DFT results

Formula & Space group & Case & Method & Remark & Result & measured \\
\hline
HfPu$_2$Li$_3$Se$_6$ & C2/m & - & r2SCAN meta-GGA & - & hafnium electric field gradient (V$_{zz}$) -4.10 ×10²¹ V/m²; asymmetry parameter of the electric field gradient at Hf 0.14; magnitude of C$_Q$(Hf) 334 MHz; highest-frequency Hf NQR line 71.4 MHz & - \\
NiZn$_2$F$_6$ & C2/m & - & r2SCAN+U & - & electron effective mass for density of states calculations 19 m₀; effective density of states at the conduction band edge at 300 K 2.1e+21 per cm³; gap to the next-higher conduction band in the same spin channel 0.00 eV; hole effective mass m$_h$* 4.0 m₀; hole density-of-states effective mass 15 m₀; effective density of states in the valence band at 300 K 1.4e+21 per cm³ & - \\
GaInN$_2$ & P3m1 & -2% uniaxial deformation along [0001] & r2SCAN meta-GGA & - & min. optical phonon freq. at Γ (imag. as negative) 108.3 1/cm & - \\
Rb2Cd2SeS2 & C2/m & - & r2SCAN+rVV10 shifted to the HSE06 gap & - & theoretical absorption edge offset above E$_g$ 0.37 eV; photon energy hν at the 10 per micron onset of direct absorption 3.45 eV; direct-transition absorption coefficient α(589 nm) 0.96 per μm; maximum theoretical PV efficiency for a 0.5-micrometer-thick absorber (direct absorption only) 18.0 % & - \\
GaAg$_2$BaF$_8$ & P$\bar{1}$ & - & r2SCAN shifted to the HSE06 gap & - & theoretical absorption edge offset above E$_g$ 0.04 eV; photon energy hν at the 10 per micron onset of direct absorption 0.82 eV; direct-transition absorption coefficient α(589 nm) 1.5 per μm; maximum theoretical PV efficiency for a 0.5-micrometer-thick absorber (direct absorption only) 16.1 % & - \\
BaPdO$_5$As & C2/c & - & r2SCAN meta-GGA & - & barium electric field gradient (V$_{zz}$) 5.85 ×10²¹ V/m²; asymmetry parameter of the electric field gradient at Ba 0.16; magnitude of C$_Q$(Ba) 33.4 MHz; highest-frequency Ba NQR line 16.8 MHz; arsenic electric field gradient (V$_{zz}$) 6.63 ×10²¹ V/m²; asymmetry parameter of the electric field gradient at As 0.62 & - \\
RbIrSbO6 & P312 & +5.4% shear strain between [11-20] and [0001] & vdW-DF-C09 & - & net magnetic moment μ 0.15 Bohr magnetons per atom & - \\
IrFeHf & Imma & - & r2SCAN meta-GGA & - & small-sphere absorption in water over the 400–700 nm range 11 μm²/μm³; small-sphere absorption in water over the 700–1350 nm range 3.7 μm²/μm³ & - \\
HfRu(110) on an YScO$_3$(100) substrate & - & - & r2SCAN+rVV10 & this method failed a lab check: work of separation & work of separation (WoS) 2.29 J m-2 & - \\
Ba2InSbO6 & Fm-3m & Ho on In's site, in the growth that favours it most & r2SCAN with HSE06 band edges & - & defect formation energy at the valence band maximum (q = 0) 0.03 eV & - \\
MgZn2In2O6 & R3m & - & optB88-vdW & - & formation energy per atom -2.00 eV atom⁻¹ & - \\
Zn$_5$PdSc$_2$ & Cmcm & - & r2SCAN meta-GGA & - & unscreened free-carrier plasma energy ħω_p 4.21 eV; smallest eigenvalue of the unscreened plasma frequency tensor 3.30 eV; lowest plasmon frequency 12.66 eV; LSPR quality factor −ε′/ε″ (λ = 633 nm) 0.55; percentage of solar radiation absorbed by an opaque slab 34 %; light transmittance τ$_v$ of a 10 nm layer 30 % & - \\
Sn$_2$ScY$_2$ & P4/mbm & - & r2SCAN meta-GGA & - & magnetic moment on the yttrium atom 0.03 Bohr magnetons; magnetic moment on the scandium atom 0.11 Bohr magnetons & - \\
Al$_2$NbTi$_5$ & I4/mmm & - & r2SCAN meta-GGA & - & niobium electric field gradient (V$_{zz}$) 5.45 ×10²¹ V/m²; asymmetry parameter of the electric field gradient at Nb 0.00; magnitude of C$_Q$(Nb) 42.2 MHz; highest-frequency Nb NQR line 7.03 MHz; aluminum electric field gradient (V$_{zz}$) -1.60 ×10²¹ V/m²; asymmetry parameter of the electric field gradient at Al 0.00 & - \\
SrRu2GeAs & I4mm & - & PET-OMat-S (machine-learned potential) & - & min. optical phonon freq. at Γ (imag. as negative) 107.2 1/cm & - \\
SnO$_2$ & I$\bar{4}$2d & - & r2SCAN+U & - & ρ$_{calc}$ 3.73 g/cm³ & SnO2 (P42/mnm): density 6.95 g/cm³ (298 K) \\